Crystal; Symmetry; Theory; Result
tetragonal Ti2CuBi3; P-4m2, No. 115; DFT (r2SCAN); "absolute value of the spin moment μS at the Ti site (SOC included) 0.44 μ_B; net spin moment μS from a spin-orbit calculation 1.09 μB per formula unit"
monoclinic Tl2Np2HfS6; C2/m, No. 12; r2SCAN+rVV10; absolute value of the spin moment μS at the Np site (SOC included) 3.41 μ_B
Rb3NpBr6; P21/c; r2SCAN+U; "absolute value of the spin moment μS at the Np site (SOC included) 3.65 μ_B; net spin moment μS from a spin-orbit calculation 3.88 μB per formula unit"
Na2HgMnBr6; R3; r2SCAN+U+rVV10; absolute value of the spin moment μS at the Mn site (SOC included) 4.53 μ_B
trigonal TlGeRuO6; P312, No. 149; DFT (r2SCAN); absolute value of the spin moment μS at the Ru site (SOC included) 1.47 μ_B
monoclinic Rb3Ce2NpS6; C2/m, No. 12; r2SCAN+rVV10; "absolute value of the spin moment μS at the Ce site (SOC included) 1.00 μ_B; absolute value of the spin moment μS at the Np site (SOC included) 3.51 μ_B; net spin moment μS from a spin-orbit calculation 5.86 μB per formula unit"
tetragonal NiMnTeO6; P4_2nm, No. 102; r2SCAN+U; "absolute value of the spin moment μS at the Ni site (SOC included) 1.66 μ_B; absolute value of the spin moment μS at the Mn site (SOC included) 2.75 μ_B; net spin moment μS from a spin-orbit calculation 5.00 μB per formula unit"
triclinic RaCuP2O7; P-1, No. 2; r2SCAN+U; absolute value of the spin moment μS at the Cu site (SOC included) 0.75 μ_B
monoclinic Ba2BiCmO6; P2_1/c, No. 14; DFT (r2SCAN); Cm-site μ_spin magnitude (incl. SO coupling) 6.05 μ_B
trigonal NbMo2Te2Se4; P3m1, No. 156; r2SCAN+rVV10; "absolute value of the spin moment μS at the Nb site (SOC included) 0.34 μ_B; net spin moment μS from a spin-orbit calculation 0.84 μB per formula unit"
monoclinic MnInTiTe3; P2_1/m, No. 11; r2SCAN+rVV10; "absolute value of the spin moment μS at the Mn site (SOC included) 4.04 μ_B; absolute value of the spin moment μS at the Ti site (SOC included) 0.83 μ_B"
monoclinic K2CeThTe4; P2/m, No. 10; r2SCAN+rVV10; "absolute value of the spin moment μS at the Ce site (SOC included) 1.18 μ_B; absolute value of the spin moment μS at the Th site (SOC included) 0.16 μ_B"